Calculated properties

| Formula | Symmetry | Method | Result |
|---|---|---|---|
| Al4MgPt | #63 | r2SCAN | interband ε2 (0.5 eV) 97; interband ε2 (0.75 eV) 56; interband ε2 (1 eV) 45; interband ε2 (1.25 eV) 32; interband ε2 (1.5 eV) 29; interband ε2 (2 eV) 28 |
| rutile-type rhodium dioxide | - | r2SCAN | interband ε2 (3 eV) 8.9; interband ε2 (5 eV) 9.4 |
| Ga3Ru4Sn | #123 | r2SCAN | interband ε2 (0.5 eV) 26; interband ε2 (0.75 eV) 8.0; interband ε2 (1 eV) 3.8; interband ε2 (1.25 eV) 2.2; interband ε2 (1.5 eV) 2.5; interband ε2 (2 eV) 7.7 |
| AuGaNb2 | #123 | r2SCAN | interband ε2 (0.5 eV) 95; interband ε2 (0.75 eV) 45; interband ε2 (1 eV) 29; interband ε2 (1.25 eV) 27; interband ε2 (1.5 eV) 24; interband ε2 (2 eV) 19 |
| CuMgSr2 | #38 | r2SCAN | interband ε2 (3 eV) 3.4; interband ε2 (5 eV) 1.7 |
| ScRuAl4 | Pmma | r2SCAN | interband ε2 (0.5 eV) 22; interband ε2 (0.75 eV) 22; interband ε2 (1 eV) 24; interband ε2 (1.25 eV) 32; interband ε2 (1.5 eV) 33; interband ε2 (2 eV) 22 |
| Ag8Rh | #139 | r2SCAN | interband ε2 (3 eV) 5.2; interband ε2 (5 eV) 4.2 |
| AlCa2Ru2 | #71 | r2SCAN | interband ε2 (3 eV) 12; interband ε2 (5 eV) 3.9 |